Simulation summary

When HgZnSe2 [Cm] is calculated with r2SCAN with spin–orbit coupling, the valence split off energy is 0.30 eV, the valence spin splitting is 0.00 meV, the valence spin splitting coefficient α is 0.26 eV Å, the conduction spin splitting is 0.00 meV and the conduction spin splitting coefficient α is 0.12 eV Å. When TiFeCoGa [F-43m] is calculated with r2SCAN with spin–orbit coupling, the valence split off energy is 0.025 eV, the valence spin splitting is 0.00 meV and the conduction spin splitting is 0.00 meV. When In2Te2S [Imm2] is calculated with r2SCAN with spin–orbit coupling, the valence split off energy is 0.50 eV, the valence spin splitting is 2 meV, the valence spin splitting coefficient α is 0.13 eV Å, the conduction spin splitting is 25 meV and the conduction spin splitting coefficient α is 0.85 eV Å. When CuPt-ordered Ga2AsP is calculated with r2SCAN with spin–orbit coupling, the valence split off energy is 0.23 eV, the valence spin splitting is 0.00 meV, the conduction spin splitting is 0.00 meV and the conduction spin splitting coefficient α is 0.06 eV Å. When In2AlSb3 [I-4m2] is calculated with r2SCAN with spin–orbit coupling, the valence split off energy is 0.70 eV, the valence spin splitting is 0.00 meV, the valence spin splitting coefficient α is 0.07 eV Å, the conduction spin splitting is 0.00 meV and the conduction spin splitting coefficient α is 0.07 eV Å. When Y2ZnSe4 [Fd-3m] is calculated with r2SCAN with spin–orbit coupling, the valence split off energy is 0.41 eV, the valence spin splitting is 0.00 meV, the valence spin splitting coefficient α is 0.00 eV Å, the conduction spin splitting is 0.00 meV and the conduction spin splitting coefficient α is 0.00 eV Å. We ran r2SCAN with spin–orbit coupling on RbLi2AcSb2 [P-3m1] and found that its valence split off energy is 0.62 eV, its valence spin splitting is 0.00 meV, its valence spin splitting coefficient α is 0.00 eV Å, its conduction spin splitting is 0.00 meV and its conduction spin splitting coefficient α is 0.00 eV Å. We ran r2SCAN with spin–orbit coupling on Li2HfS3 [C2/m] and found that its valence split off energy is 0.15 eV, its valence spin splitting is 0.00 meV, its valence spin splitting coefficient α is 0.00 eV Å, its conduction spin splitting is 0.00 meV and its conduction spin splitting coefficient α is 0.00 eV Å. When Sc2TeSe2 [Immm] is calculated with r2SCAN with spin–orbit coupling, the valence split off energy is 0.64 eV, the valence spin splitting is 0.00 meV, the valence spin splitting coefficient α is 0.00 eV Å, the conduction spin splitting is 0.00 meV and the conduction spin splitting coefficient α is 0.00 eV Å. We ran r2SCAN with spin–orbit coupling on Cu2CdSiTeSe3 [Cm] and found that its valence split off energy is 0.20 eV, its valence spin splitting is 0.00 meV, its valence spin splitting coefficient α is 0.24 eV Å, its conduction spin splitting is 0.00 meV and its conduction spin splitting coefficient α is 0.32 eV Å.